Computed values

the In(110) (I4/mmm)/Co2B(110) (I4/mcm) interface, lattice match 3 was studied in r2SCAN+rVV10, where its work of separation equals 3.12 J/m², its shortest distance across equals 2.61 Å and its contact potential equals -0.642 eV.
Within r2SCAN+U, TlPuO3(SeO3) (P1) is found to have a field gradient Vzz (Tl) of 6.74 ×10²¹ V/m², a field gradient's asymmetry (Tl) of 0.95, a field gradient Vzz (Se) of -33.0 ×10²¹ V/m² and a field gradient's asymmetry (Se) of 0.17.
The (11-1) face of Ti4ON (P2/m) was studied in DFT-r2SCAN, where its surface energy equals 2.14 J/m2.
LiBe2BO4 (Pmn2_1) was studied in derived from r2SCAN and from diffusion Monte Carlo on cohesion (with LDA's fixed nodes), where its cohesive energy per volume by diffusion Monte Carlo equals 0.862 eV/Å³.
Within DFT-r2SCAN, NaSmO2 (I4_1/amd) (remark: 4f levels left out) is found to have a calculated band gap of 4.35 eV.
In2ClF (P2_1/m) was studied in r2SCAN+rVV10 shifted to the HSE06 gap, where its refractive index at long wavelengths equals 2.75, its electronic permittivity equals 7.59, its refractive index at 589 nm equals 3.39, its birefringence at long wavelengths equals 0.429, its birefringence at 589 nm equals 1.244 and its onset of direct absorption at 1 per μm equals 1.40 eV.
SrPd6Si4 (P-6m2) was studied in DFT-r2SCAN, where its permittivity at 633 nm (ε1) equals -3.6 and its permittivity at 633 nm (ε2) equals 12.
La2Y3LuO9 (P3m1) (under uniaxial strain of -2.4% in the [0001] direction) was studied in SevenNet-0 (machine-learned potential), where its volume equals 14.4 Å³/atom.